Calculated properties

Al1 In1 Na2 Se4 [I-4, no. 82]
functional: WC
remark: doubtful: it relaxed to a cell whose proportions differ from the given one's by over 8%
volume of the conventional unit cell: 447.6 Å³
number of formula units Z: 2
volume per atom: 27.97 Å³

Ge3 Sc5 [P63/mcm, no. 193]
functional: DFT (r2SCAN)
unit cell volume (16 atoms): 321.9 Å³